DFT results

crystal  space group  system  functional  electronic heat capacity coefficient γ [mJ/(mol K²)]
CaPd3Au2  P6/mmm  -  PBEsol+DMFT  5.568
SrRh2B2  Fddd  (010) surface, 9.3 Å film  PBEsol+DMFT  5.685
RuPt  P4/mmm  +3.6% shear deformation between [100] and [001]  PBEsol+DMFT  7.688
Sc3Ru2Pt  P4/mmm  -  PBEsol+DMFT  5.358